At the hybrid DFT (HSE06) level, C16H12N4O22Rb2U (space group P-1, no. 2) shows a calculated band-gap energy of 4.10 eV.
According to r²SCAN+U, FeV(PO4)2 (space group P1, no. 1) has a mean net atomic charge of Fe from Bader analysis of 1.74 e, a mean net atomic charge of V from Bader analysis of 2.24 e, a mean net atomic charge of P from Bader analysis of 3.90 e and a mean net atomic charge of O from Bader analysis of -1.47 e.
According to r²SCAN+rVV10 shifted to the HSE06 gap, Cs2AgCuBr4 (space group Fddd) has a refractive index n_a at 589 nm of 1.84, a n_b(589 nm) of 1.83 and a c-axis refractive index at 589 nm of 1.82.
According to DFT (r2SCAN), Mg2Rh4Zn3 (space group C2/m, no. 12) has a R at λ = 450 nm of 50 %, a R at λ = 550 nm of 59 %, a R at λ = 633 nm of 64 % and a R at λ = 650 nm of 65 %.
At the optB88-vdW level, Ca2AgCd (space group P4/mmm, no. 123) shows a density of states within about 0.2 eV of the Fermi energy of 0.816 states/eV per atom.
According to DFT (PBEsol), MgZnO2 (space group P3m1, no. 156) (+1% biaxial strain in the (0001) plane) has an average volume per atom of 11.9 Å^3/atom.
At the DFT (r2SCAN) level, the (001) surface of LaRuSi3 (space group I4mm) (ending in La over Si and, on the other side, ending in Ru over 2 Si) shows a mean E_surf of 1.71 J m⁻² and a mean surface stress (f_xx + f_yy)/2 (tension positive) of 1.8 N/m.
At the DFT (r2SCAN) level, Sc4CoSn (space group C2/c, no. 15) shows a formation enthalpy of -0.39 eV atom⁻¹.
At the hybrid DFT (HSE06) level, Ti3Sn7O20 (space group Cmmm, no. 65) shows a calculated minimum vertical gap between the valence and conduction bands of 3.32 eV and a formation energy with respect to competing phases of 28 meV/atom.
At the r²SCAN with HSE06 band edges level, Sb at the Se position in Ag2PSe3 (space group P212121, no. 19) (site 4a at 0.08 0.68 0.04, in the growth that favours it most) shows a formation energy with the Fermi level at midgap of 1.18 eV.
According to r²SCAN+SOC, holes in the valence band of CsCuS4 (space group P212121, no. 19) (remark: The holes are so heavy that they may hop rather than move in bands, which the calculation assumes) has a peak relaxation-time-normalized power factor at 300 K of 11 ×10¹⁰ W/(m K² s), a peak relaxation-time-normalized power factor at 600 K of 16 ×10¹⁰ W/(m K² s) and a peak relaxation-time-normalized power factor at 900 K of 17 ×10¹⁰ W/(m K² s).
At the r²SCAN+rVV10 level, Sr2MgBiSb (space group Cmc21) (at 300 K) shows a third- to second-order force ratio F_3/F_2 in percent at classical thermal displacements of 19, a percent of heat-carrying phonon scattering due to four-phonon processes of 6 and an off-diagonal contribution to lattice thermal conductivity in percent of 4.
At the PET-OMAD-S (machine-learned potential) level, MgRhPdGa (space group F-43m, no. 216) shows a formation enthalpy of -0.70 eV atom⁻¹.
At the DFT (r2SCAN) level, Pb on CdZnTe2(110) shows an interface energy of 0.26 J m⁻².
At the PET-OMat-S (machine-learned potential) level, Mn2CoPb (space group F-43m, no. 216) shows a C11 of 65.20 GPa, a C12 of 68.53 GPa and a C44 of 42.89 GPa.
According to DFT (PBEsol), Ba2SrSO6 (space group Fm-3m, no. 225) has an ε_s of 16.7.
At the DFT (r2SCAN) level, Nd2Ni2In (space group P4/mbm, no. 127) shows a plasma energy of 3.63 eV, a Fermi velocity v_F (rms) of 4.16 ×10⁵ m/s, a figure of merit ρ_0λ of 16.4 ×10⁻¹⁶ Ω m², a smallest intraband plasma frequency of 3.31 eV, a highest plasma frequency ω_p in any direction of 4.20 eV and a product of bulk resistivity and mean free path (ρ_0λ) along the optimal axis of 13.3 ×10⁻¹⁶ Ω m².
At the r²SCAN+U level, CrPaSiO6 (space group P-31c, no. 163) shows an electron DOS mass m_de of 7.3 mₑ, a N_C (300 K) of 4.9e+20 cm^-3, a splitting between the lowest CB and the next like-spin CB of 0.03 eV, a hole effective mass of 3.7 mₑ, a valence-band density-of-states effective mass of 5.8 mₑ and a 300 K effective density of valence-band states N_V of 3.5e+20 cm^-3.
At the DFT (r2SCAN) level, SrAl5 (space group P6/mmm, no. 191) shows a CIELAB lightness L* of 87, a CIELAB red-green coordinate a* of -1, a b* value of -4 and a chroma C* of 4.
At the r²SCAN+rVV10 shifted to the HSE06 gap level, Sr2ZnBiSb (space group Cmc21, no. 36) shows a RI (long-wavelength limit) of 3.35, an ion-clamped dielectric constant of 11.3, an index of refraction at 589 nm of 4.16, a static electronic birefringence of 0.039, a birefringence value (Δn) at λ = 589 nm of 0.253 and a direct absorption onset at α = 1 μm⁻¹ of 0.99 eV.
At the r²SCAN+rVV10 with HSE06 band edges level, a tetragonal TiAl(110)/rhombohedral Ba2NF(0001) stack, fit 2 (remark: this method failed a lab check: a barrier's change between two metals on one substrate) shows a barrier height Φ_Bn of 1.10 eV and a barrier height Φ_Bp of 0.736 eV.
According to hybrid DFT (HSE06), C at the As position in chalcopyrite MgSiAs2 (remark: further charges may be stable) has a (0/-1) thermodynamic transition level above the valence band edge of 0.14 eV and a (0/-1) thermodynamic transition level below the conduction band edge of 1.67 eV.
According to DFT (r2SCAN), YMg2 Laves phase has a bulk modulus B_0 of 45 GPa.
At the r²SCAN+rVV10 level, AlBN2 (space group Pm, no. 6) (+2.4% biaxial strain in the (100) plane) shows an energy difference ΔE with respect to the unstrained lattice of 9.366 meV/atom and a mean in-plane stress σ_∥ (positive = tensile) of 6.558 GPa.
According to DFT (r2SCAN), Ba2LaTaO6 (space group P21/c) has an ion-clamped dielectric constant of 4.31, an ε_ionic of 34.1, a refr. index of 2.08, a refractive index anisotropy (Δn) of 0.018, a normal-incidence reflectivity from ε_∞ of 0.122 and a high-frequency polarizability α_∞ of 20.3 Å³ per formula unit.
According to DFT (r2SCAN), YAgTe2O8 (space group I-4, no. 82) (at 300 K) has a frequency below which phonons contribute 50% of κ_L of 50 cm⁻¹ and a frequency below which phonons contribute 90% of κ_L of 206 cm⁻¹.
At the DFT (r2SCAN) level, Mg4Pd3Ag (space group R-3m) shows a R at λ = 450 nm of 47 %, a R at λ = 550 nm of 66 %, a R at λ = 633 nm of 83 % and a R at λ = 650 nm of 86 %.
At the r²SCAN+rVV10 with HSE06 band edges level, interstitial Te in chalcopyrite CuGaTe2 (space group I-42d) shows a (+1/0) thermodynamic transition level above the valence band edge of 0.25 eV and a (+1/0) thermodynamic transition level below the conduction band edge of 1.15 eV.
According to DFT (r2SCAN), CuHg2ScSe4 (space group Cm) has an average volume per atom of 26.7 Å^3/atom.
According to DFT (r2SCAN), β-Y2Si2O7 (space group C2/m, no. 12) has a pressure coefficient dω/dp of the highest optical phonon of 4.8 cm-1/GPa, a Grueneisen coefficient of the highest-lying vibrational mode of 0.64, a min. Grüneisen γ (modes ≥ 50 cm-1) of -2.3 and a bulk modulus of 145 GPa. Experimentally, Y2Si2O7 (γ, P21/c) has a bulk modulus of 112 GPa (ceramic).
According to r²SCAN with HSE06 band edges, H at an interstitial site in MgTeO4 (space group P2/c, no. 13) (in equilibrium with the phases into which the crystal would decompose) (remark: further charges may be stable) has a defect formation energy ΔH_D,q (q = +1, E_F = E_V) of -1.97 eV and a defect formation energy ΔH_D,q (q = -1, E_F = E_V) of 4.96 eV.
At the DFT (r2SCAN) level, YNi2 (space group P6/mmm, no. 191) shows a σ_abs/V for a small spherical nanoparticle in water at λ = 400–700 nm of 13 μm²/μm³ and a σ_abs/V for a small spherical nanoparticle in water at λ = 700–1350 nm of 4.7 μm²/μm³.